Computed values

* ordered AlP0.25As0.75 [#38], at the lattice parameters of Ga4PAs3: r²SCAN effective mass of electrons 0.31 m₀
* Cd2Pb2SSe3 [#156]: PBEsol effective mass of electrons 0.26 m₀
* BaNiUS3 [#63]: r²SCAN effective mass of electrons 2.50 m₀
* CdGaBrCl4 [#12]: r²SCAN+rVV10 effective mass of electrons 0.54 m₀
* RbLiPuS3 [#11]: r²SCAN+rVV10 effective mass of electrons 14.00 m₀
* RbCrReO6 [#5]: r²SCAN+U effective mass of electrons 5.90 m₀
* scheelite LiYF4: r²SCAN effective mass of electrons 18.00 m₀
* Na5MnI8 [Cmmm]: r²SCAN+U+rVV10 effective mass of electrons 5.00 m₀
* LaInOSe2 [#39]: r²SCAN effective mass of electrons 1.10 m₀
* Pb3SnCd2Se6 [#164]: r²SCAN effective mass of electrons 0.23 m₀
* Rb2AuHCl6 [#139]: r²SCAN+rVV10 effective mass of electrons 1.70 m₀
* Ca4Ta2O9 [P63/m]: optPBE-vdW effective mass of electrons 1.36 m₀
* VF5 [P4/n]: r²SCAN+D3(BJ) (remark: doubtful) effective mass of electrons 9.06 m₀
* Mn2O3F [#63]: r²SCAN+U effective mass of electrons 0.49 m₀
* NaBeN [#64]: r²SCAN effective mass of electrons 0.37 m₀
* (H3O)2HfF6 [#164]: r²SCAN+rVV10 effective mass of electrons 0.64 m₀